Simulation summary

| formula | space group | functional | result |
|---|---|---|---|
| MgS | P3m1, #156 | r2SCAN+D3(BJ)+SOC | unit cell volume (Z = 6) 268.1 Å³ |
| Zn2Cd2SSe2Te | Cm, #8 | SevenNet-0 (machine-learned potential) | cell volume V (16 atoms) 431.7 Å³; volume per atom 26.98 Å³ |
| NbCo2Al3 | P4/mmm, #123 | DFT (PBEsol) | unit cell volume 77.45 Å³; number of formula units Z 1 |
| MgPb3S2SeTe | I4mm, #107 | TPSS | unit-cell volume 903.1 Å³; number of atoms in the cell 32 |
| CaPt4Ag | F-43m, #216 | HISS | unit cell volume (Z = 4) 425.6 Å³ |
| Tl2AgRhCl6 | Fm-3m | DFT (PBEsol) | unit cell volume (40 atoms) 949.8 Å³ |
| Sn2SiGeO8 | Cmmm, #65 | DFT (PBEsol) | unit-cell volume 248.1 Å³; number of formula units Z 2 |
| B2 AlRh | Pm-3m, #221 | DFT (LDA) | cell volume V (Z = 1) 25.76 Å³ |